With r²SCAN, we obtain for orthorhombic Sr6Ir2In (space group No. 71) an interstitial electron count per f.u. of 0.64.
Calculations on hexagonal LaAl5 (space group No. 191) with r²SCAN yield an ε2^inter(3 eV) of 16 and an ε2^inter(5 eV) of 6.1.
Calculations on tetragonal Ca2ZnO2ClBr (space group No. 107) with GGA-PBEsol yield a C13 of 25.60 GPa, a C33 of 34.78 GPa, a C44 of 24.24 GPa, a Hill-averaged Poisson ratio of 0.248, a longitudinal sound velocity vl (polycrystalline) of 4.727 km s⁻¹ and a vt (polycrystal) of 2.735 km s⁻¹.
With r²SCAN, we obtain for monoclinic Y6Ge3Se2S (space group No. 12) a density of electronic states at εF of 0.14 per eV per atom.
Calculations on monoclinic ZnNiF5 (space group No. 14) with r2SCAN+U yield a V/N of 11 Å3/atom.
Calculations on tetragonal Cs2SeI4 (space group No. 139) with SCAN+rVV10 yield a calculated min. direct gap of 1.813 eV.
Calculations on an antimony-on-titanium antisite defect (SbTi) in trigonal ScTiSbO6 (space group No. 163) with DD-RSH-CAM (remark: further charges may be stable) yield a (1+/0) level relative to the valence band maximum of 4.21 eV.
With r²SCAN, we obtain for tetragonal TaNb2Fe5B2 (space group No. 127) a ΔHf of -0.2 eV/atom.
With r²SCAN, we obtain for orthorhombic ScHfAl2 (space group No. 65) an intensity reflection coefficient at 450 nm of 48 %, an intensity reflection coefficient at 550 nm of 51 %, an intensity reflection coefficient at 633 nm of 53 % and an intensity reflection coefficient at 650 nm of 53 %.
With r²SCAN, we obtain for Sc3TiC2Se2 (space group P3m1) a width of the hyperbolic frequency range of 0.17 eV and a ⟨ε2^inter⟩ (800–2500 nm) of 5.7.
With r²SCAN, we obtain for orthorhombic MgNiAl (space group No. 74) a number of 3d electrons per nickel atom in filled states of 9.0, an occupied Ni 3d band centre relative to EF of -1.93 eV, a number of 3p electrons per aluminum atom in filled states of 2.9 and an occupied Al 3p band centre relative to EF of -3.54 eV.
With r²SCAN, we obtain for monoclinic La2Ir2Ge (space group No. 15) a G-modulus of 31.8 GPa, a modulus of elasticity in tension of 86.8 GPa, a Poisson ratio of 0.37, a mass density of 11.1 g/cm3, a bulk modulus (K) of 109 GPa and an elastic anisotropy (universal index) of 0.39.